monoclinic Fe3Ir2 [C2/m] by r2SCAN meta-GGA => electronic density of states N(E_F) with SO coupling 0.62 per eV per atom, atomization energy per atom with SOC 5.41 eV per atom
tetragonal Sr2Pt3AlGe4 [P-4m2] by r2SCAN meta-GGA => electronic density of states N(E_F) with SO coupling 0.37 per eV per atom
orthorhombic SrHgAl [Imm2] by r2SCAN meta-GGA => electronic density of states N(E_F) with SO coupling 0.39 per eV per atom
orthorhombic BaCa2Pt [Cmcm] by r2SCAN meta-GGA => electronic density of states N(E_F) with SO coupling 0.53 per eV per atom
cubic Ca12Au6Al [Im-3] by r2SCAN meta-GGA => electronic density of states N(E_F) with SO coupling 0.65 per eV per atom
tsumoite (BiTe) by r2SCAN+rVV10 => electronic density of states N(E_F) with SO coupling 0.07 per eV per atom
SrAuBi [P63mc] by r2SCAN+rVV10 => electronic density of states N(E_F) with SO coupling 0.03 per eV per atom
monoclinic Rh3AuGe4 [Pm] by r2SCAN meta-GGA => electronic density of states N(E_F) with SO coupling 0.19 per eV per atom
monoclinic NiPtAu2Sn6 [P21/c] by r2SCAN meta-GGA => electronic density of states N(E_F) with SO coupling 0.36 per eV per atom
Ta4MnPt5 [P4/mmm] by r2SCAN meta-GGA => electronic density of states N(E_F) with SO coupling 0.37 per eV per atom, atomization energy per atom with SOC 6.60 eV per atom
tetragonal Ba2Pt4AgSb3 [P-4m2] by r2SCAN meta-GGA => electronic density of states N(E_F) with SO coupling 0.42 per eV per atom
hexagonal IrNb4S8 [P63/mmc] by r2SCAN meta-GGA => electronic density of states N(E_F) with SO coupling 0.24 per eV per atom, atomization energy per atom with SOC 5.43 eV per atom